DFT results

AgAl (1 0 0) surface in P4/nmm, 7.1 Å thick film by HSE -> computed band gap 0.0 eV
Ca3Mg2Cu2As4 in P-3m1 by r2SCAN shifted to the HSE06 gap -> computed absorption onset relative to the band gap 0.58 eV, direct absorption onset at α = 10 μm⁻¹ 2.53 eV, absorption coefficient at 589 nm from direct transitions 7.2 per μm, ideal solar cell efficiency for a 0.5 μm thick absorber with direct absorption only 16.4 %
Rb2Ag2F7 in P-1 by r2SCAN shifted to the HSE06 gap -> principal refractive index at 589 nm (40° from b) 0.07, refractive index n for 589 nm light polarised at 40° to the c axis 1.43, index of refraction at 589 nm along a principal axis tilted 46° from a 1.66
R-3m Sr3V2O8(0001) on P3221 SiO2(10-10) by r2SCAN+rVV10 with HSE06 band edges -> VBO (Sr3V2O8 relative to SiO2) 0.483 eV, CBO (Sr3V2O8 relative to SiO2) -2.15 eV
Mg4ZnO5 in C2/m, mobile electrons by HSE06+SOC -> maximum power factor per unit relaxation time (PF/τ) at room temperature 2.4 ×10¹⁰ W/(m K² s), maximum power factor per unit relaxation time (PF/τ) at 600 K 6.8 ×10¹⁰ W/(m K² s), maximum power factor per unit relaxation time (PF/τ) at 900 K 12 ×10¹⁰ W/(m K² s)
La8As3NS3 in R-3m by r2SCAN+rVV10 -> computed band gap 0.0 eV
Sc3RhO6 in R-3 by r²SCAN -> EFG V_zz (Sc) -2.93 ×10²¹ V/m², Sc quadrupolar asymmetry parameter η_Q 0.77, magnitude of the Sc quadrupole coupling constant 15.6 MHz, highest zero-field quadrupole resonance frequency of the Sc nuclei 3.13 MHz
MgCd3Se4 in P-43m by r2SCAN+rVV10 -> F_vib(50 K) 25 meV per atom, F_vib(100 K) 18 meV per atom, F_vib(200 K) -7 meV per atom, F_vib(298 K) -44 meV per atom, F_vib(600 K) -199 meV per atom, F_vib(1000 K) -466 meV per atom
YbCd(OH)2Br2 in P3m1 by r2SCAN+rVV10 -> single-layer thickness (outermost atoms, center to center) 8.68 Å, monolayer strain on release from the crystal -0.5 %, center-to-center distance between adjacent layers in the bulk 10.35 Å, shortest interlayer contact 2.84 Å
Cd4TeSe3 in Pmm2 by r2SCAN+rVV10 -> C44 20.8 GPa, C55 20.7 GPa, C66 8.0 GPa
Y3FeSi3 in C2/m by r²SCAN -> mean Bader atomic volume of yttrium 16.4 Å^3, mean Bader atomic volume of iron 16.2 Å^3, mean Bader atomic volume of silicon 25.2 Å^3
NbC in Immm by HSE -> computed band gap 0.0 eV [measured: NbC (NaCl type, Fm-3m): band gap = 0 eV (a metal, no gap)]
ScHfTi in P-6m2 by r²SCAN -> mean ε2 over 800–2500 nm (interband only, no Drude term) 26
Cd3SbO4(BO3) in Pna21 by DD-r2SCANH with spin-orbit coupling -> computed band gap 3.8 eV
DyCo12B6 in R-3m by r²SCAN -> K_0 218 GPa
Y3NiRu in Pmmn by r²SCAN -> imaginary part of the dielectric constant due to interband transitions at 0.5 eV 43, imaginary part of the dielectric constant due to interband transitions at 0.75 eV 38, imaginary part of the dielectric constant due to interband transitions at 1 eV 36, imaginary part of the dielectric constant due to interband transitions at 1.25 eV 31, imaginary part of the dielectric constant due to interband transitions at 1.5 eV 27, imaginary part of the dielectric constant due to interband transitions at 2 eV 21